Q: What does r²SCAN give for Ca3ZnO4 (P2/m)?
A: The cell volume is 215.0 Å³, the number of atoms in the cell is 16 and the volume per atom is 13.44 Å³.

Q: What does r²SCAN give for rhombohedral AlBAs<sub>2</sub> (R3m)?
A: The unit cell volume (hexagonal axes) is 219.5 Å³, the number of formula units Z is 3 and the volume per atom is 18.29 Å³.

Task: estimate the r²SCAN result for PbMgZnSe3 (P3m1).
Answer: unit-cell volume 171.8 Å³ and number of atoms in the cell 6

Q: What does SevenNet-l3i5 (machine-learned potential) give for cubic VCr<sub>4</sub>CuS<sub>8</sub> (F-43m) (remark: not the ground state)?
A: The volume of the unit cell (Z = 4) is 995.8 Å³.

Task: estimate the r2SCAN+rVV10 result for CdZn4Te4S (Imm2).
Answer: unit-cell volume 547.2 Å³ and number of formula units Z 2

Task: estimate the SevenNet-l3i5 (machine-learned potential) result for tetragonal AlTlH<sub>4</sub> (P4/mmm).
Answer: cell volume V (6 atoms) 76.38 Å³

Task: estimate the r²SCAN result for monoclinic MoBa<sub>3</sub>O<sub>6</sub> (P2<sub>1</sub>/c).
Answer: cell volume (Z = 2) 337.8 Å³

Q: What does r²SCAN give for PtCuZn4 (C2/m)?
A: The cell volume V is 162.6 Å³ and the number of formula units Z is 2.

Task: estimate the HSEsol result for cubic Tl<sub>2</sub>Cd<sub>2</sub>S<sub>3</sub>O<sub>12</sub>.
Answer: unit-cell volume 1116 Å³ and number of formula units Z 4

Q: What does r²SCAN give for orthorhombic Ru<sub>2</sub>Co<sub>2</sub>Hf<sub>3</sub>Si<sub>5</sub> (Pmm2)?
A: The unit cell volume (Z = 1) is 191.8 Å³.

Q: What does r2SCAN+U give for rhombohedral MnSnB<sub>2</sub>O<sub>6</sub> (R-3)?
A: The volume of the conventional unit cell (hexagonal axes) is 303.9 Å³ and the number of atoms in the cell is 30.

Task: estimate the PBEsol result for TaNbCrC3 (Imm2).
Answer: volume of the unit cell 123.8 Å³, number of formula units Z 2 and volume per atom 10.32 Å³